Computed values

| Crystal | Symmetry | Functional | Result |
|---|---|---|---|
| thallium plutonium oxide TlPuO4 | P21/c, monoclinic | r2SCAN+U | field gradient Vzz (Tl) -8.22 ×10²¹ V/m²; field gradient's asymmetry (Tl) 0.85 |
| Ba6TlSb2I3 | C2/m, monoclinic | r2SCAN+rVV10 | field gradient Vzz (Tl) -53.5 ×10²¹ V/m²; field gradient's asymmetry (Tl) 0.19; field gradient Vzz (Sb) 4.28 ×10²¹ V/m²; field gradient's asymmetry (Sb) 0.51; quadrupole coupling size (Sb) 56.3 MHz; highest NQR line (Sb) 16.1 MHz |
| Ca2RuSn3 intermetallic | P63/mmc, hexagonal | DFT-r2SCAN | field gradient Vzz (Ca) 0.79 ×10²¹ V/m²; field gradient's asymmetry (Ca) 0.00; quadrupole coupling size (Ca) 0.778 MHz; highest NQR line (Ca) 0.167 MHz; field gradient Vzz (Ru) 3.60 ×10²¹ V/m²; field gradient's asymmetry (Ru) 0.00 |
| C16H19NO2S | P-1, triclinic | r2SCAN+rVV10 | field gradient Vzz (N) -9.85 ×10²¹ V/m²; field gradient's asymmetry (N) 0.30; quadrupole coupling size (N) 4.87 MHz; highest NQR line (N) 4.02 MHz; field gradient Vzz (S) 3.54 ×10²¹ V/m²; field gradient's asymmetry (S) 0.32 |
| yttrium zinc tin germanide Y2ZnSnGe | Pmmn, orthorhombic | DFT-r2SCAN | field gradient Vzz (Y) -2.52 ×10²¹ V/m²; field gradient's asymmetry (Y) 0.59; field gradient Vzz (Zn) 8.41 ×10²¹ V/m²; field gradient's asymmetry (Zn) 0.01; quadrupole coupling size (Zn) 24.8 MHz; highest NQR line (Zn) 7.45 MHz |
| Sr2Fe(CO3)F5 | P21/c | r2SCAN+U | field gradient Vzz (Fe) 1.32 ×10²¹ V/m²; field gradient's asymmetry (Fe) 0.11; field gradient Vzz (C) 3.03 ×10²¹ V/m²; field gradient's asymmetry (C) 0.18 |
| C38H20N4O2 | P-1, triclinic | r2SCAN+rVV10 | field gradient Vzz (O) 16.7 ×10²¹ V/m²; field gradient's asymmetry (O) 0.47; quadrupole coupling size (O) 10.3 MHz; highest NQR line (O) 2.98 MHz |
| Y8As3PSe3 | R-3m, rhombohedral | r2SCAN+rVV10 | field gradient Vzz (As) -1.83 ×10²¹ V/m²; field gradient's asymmetry (As) 0.88; quadrupole coupling size (As) 13.7 MHz; highest NQR line (As) 7.71 MHz; field gradient Vzz (P) -0.38 ×10²¹ V/m²; field gradient's asymmetry (P) 0.00 |
| La6C2NF3 | C2/m, monoclinic | DFT-r2SCAN | field gradient Vzz (C) 0.28 ×10²¹ V/m²; field gradient's asymmetry (C) 0.16; field gradient Vzz (N) 0.39 ×10²¹ V/m²; field gradient's asymmetry (N) 0.41; quadrupole coupling size (N) 0.195 MHz; highest NQR line (N) 0.166 MHz |
| Nb2Pd5Pt5 intermetallic | C2/m, monoclinic | DFT-r2SCAN | field gradient Vzz (Nb) 3.07 ×10²¹ V/m²; field gradient's asymmetry (Nb) 0.07; quadrupole coupling size (Nb) 23.7 MHz; highest NQR line (Nb) 3.95 MHz |
| AcNiSbH | P3m1 | DFT-r2SCAN | field gradient Vzz (Ac) 5.92 ×10²¹ V/m²; field gradient's asymmetry (Ac) 0.00; field gradient Vzz (Ni) 3.34 ×10²¹ V/m²; field gradient's asymmetry (Ni) 0.00; quadrupole coupling size (Ni) 13.1 MHz; highest NQR line (Ni) 6.54 MHz |
| scandium ruthenium indium silicide Sc3RuIn3Si2 | P-62m, hexagonal | DFT-r2SCAN | field gradient Vzz (Sc) -1.92 ×10²¹ V/m²; field gradient's asymmetry (Sc) 0.58; quadrupole coupling size (Sc) 10.2 MHz; highest NQR line (Sc) 2.11 MHz; field gradient Vzz (Ru) 4.56 ×10²¹ V/m²; field gradient's asymmetry (Ru) 0.00 |
| NbMnCo4 intermetallic | F-43m, cubic | DFT-r2SCAN | field gradient Vzz (Nb) 0.00 ×10²¹ V/m²; field gradient Vzz (Mn) 0.00 ×10²¹ V/m²; field gradient Vzz (Co) -5.44 ×10²¹ V/m²; field gradient's asymmetry (Co) 0.00; quadrupole coupling size (Co) 55.3 MHz; highest NQR line (Co) 11.8 MHz |
| Sc7SnS5 | Cmcm | DFT-r2SCAN | field gradient Vzz (Sn) 6.83 ×10²¹ V/m²; field gradient's asymmetry (Sn) 0.49 |
| YbYS3 | Cmcm | DFT-r2SCAN | field gradient Vzz (Y) -6.01 ×10²¹ V/m²; field gradient's asymmetry (Y) 0.95 |
| YMgAg4Al2 intermetallic | R-3m, rhombohedral | DFT-r2SCAN | field gradient Vzz (Al) 1.32 ×10²¹ V/m²; field gradient's asymmetry (Al) 0.00; quadrupole coupling size (Al) 4.67 MHz; highest NQR line (Al) 1.40 MHz |
| La12Cu5In intermetallic | Immm, orthorhombic | DFT-r2SCAN | field gradient Vzz (In) -4.33 ×10²¹ V/m²; field gradient's asymmetry (In) 0.09; quadrupole coupling size (In) 80.8 MHz; highest NQR line (In) 13.5 MHz |
| silver bismuth zinc fluoride Ag2BiZnF8 | P2/m, monoclinic | DFT-r2SCAN | field gradient Vzz (Zn) 5.30 ×10²¹ V/m²; field gradient's asymmetry (Zn) 0.63; quadrupole coupling size (Zn) 15.6 MHz; highest NQR line (Zn) 4.39 MHz |
| KCuCl2F | I4/mcm | r2SCAN+U | field gradient Vzz (F) 18.0 ×10²¹ V/m²; field gradient's asymmetry (F) 0.00 |
| Sr8MgGa2 intermetallic | C2/m, monoclinic | DFT-r2SCAN | field gradient Vzz (Ga) 5.62 ×10²¹ V/m²; quadrupole coupling size (Ga) 23.2 MHz; highest NQR line (Ga) 11.9 MHz |
| Mg2Ag2Bi intermetallic | P4/mbm, tetragonal | DFT-r2SCAN | field gradient Vzz (Bi) 4.82 ×10²¹ V/m²; field gradient's asymmetry (Bi) 0.00; quadrupole coupling size (Bi) 49.2 MHz; highest NQR line (Bi) 8.20 MHz |
| potassium tin selenide K2Sn2Se5 | C2/c, monoclinic | r2SCAN+rVV10 | field gradient Vzz (K) -1.12 ×10²¹ V/m²; field gradient's asymmetry (K) 0.66; quadrupole coupling size (K) 1.63 MHz; highest NQR line (K) 0.873 MHz; field gradient Vzz (Sn) -5.63 ×10²¹ V/m²; field gradient's asymmetry (Sn) 0.91 |
| CsAg2AtCl2 | P21/m, monoclinic | r2SCAN+rVV10 | field gradient Vzz (Cs) 3.53 ×10²¹ V/m²; field gradient's asymmetry (Cs) 0.47; quadrupole coupling size (Cs) 0.293 MHz; highest NQR line (Cs) 0.061 MHz; field gradient Vzz (Ag) 3.06 ×10²¹ V/m²; field gradient's asymmetry (Ag) 0.23 |
| C8H12IN3 | P-1 | r2SCAN+rVV10 | field gradient Vzz (I) -2.28 ×10²¹ V/m²; field gradient's asymmetry (I) 0.62; quadrupole coupling size (I) 37.9 MHz; highest NQR line (I) 10.7 MHz |
| barium copper chromium sulfide BaCuCrS3 | Cmcm, orthorhombic | DFT-r2SCAN | field gradient Vzz (Ba) 7.07 ×10²¹ V/m²; field gradient's asymmetry (Ba) 0.60; quadrupole coupling size (Ba) 40.4 MHz; highest NQR line (Ba) 21.4 MHz; field gradient Vzz (Cu) 0.68 ×10²¹ V/m²; field gradient's asymmetry (Cu) 0.73 |
| scandium hafnium iron arsenide Sc3Hf3FeAs2 | P-62m, hexagonal | DFT-r2SCAN | field gradient Vzz (Sc) -3.65 ×10²¹ V/m²; field gradient's asymmetry (Sc) 0.20; quadrupole coupling size (Sc) 19.4 MHz; highest NQR line (Sc) 4.14 MHz; field gradient Vzz (Hf) 8.39 ×10²¹ V/m²; field gradient's asymmetry (Hf) 0.25 |
| InSbTe2 | R3m, rhombohedral | r2SCAN+rVV10 | field gradient Vzz (In) -3.00 ×10²¹ V/m²; field gradient's asymmetry (In) 0.00; quadrupole coupling size (In) 56.0 MHz; highest NQR line (In) 9.33 MHz; field gradient Vzz (Sb) 0.42 ×10²¹ V/m²; field gradient's asymmetry (Sb) 0.00 |
| silver aluminum oxide AgAlO2 | I-42d, tetragonal | DFT-r2SCAN | field gradient Vzz (Ag) 7.80 ×10²¹ V/m²; field gradient's asymmetry (Ag) 0.00; field gradient Vzz (Al) -0.19 ×10²¹ V/m²; field gradient's asymmetry (Al) 0.00; quadrupole coupling size (Al) 0.672 MHz; highest NQR line (Al) 0.202 MHz |
| TiIr2Al3 | Pmc21 | DFT-r2SCAN | field gradient Vzz (Ti) -2.87 ×10²¹ V/m²; field gradient's asymmetry (Ti) 0.95; quadrupole coupling size (Ti) 17.1 MHz; highest NQR line (Ti) 3.32 MHz |
| Ti8C3Sb2N3 | P-3m1, trigonal | DFT-r2SCAN | field gradient Vzz (Sb) -24.3 ×10²¹ V/m²; field gradient's asymmetry (Sb) 0.00; quadrupole coupling size (Sb) 319 MHz; highest NQR line (Sb) 95.8 MHz |
| thallium ruthenium fluoride Tl6RuF12 | P-1, triclinic | DFT-r2SCAN | field gradient Vzz (Ru) 17.6 ×10²¹ V/m²; field gradient's asymmetry (Ru) 0.38; quadrupole coupling size (Ru) 195 MHz; highest NQR line (Ru) 57.1 MHz |
| LiTl2AgS4 | I-4 | r2SCAN+rVV10 | field gradient Vzz (S) -11.1 ×10²¹ V/m²; field gradient's asymmetry (S) 0.65; quadrupole coupling size (S) 18.6 MHz; highest NQR line (S) 9.94 MHz |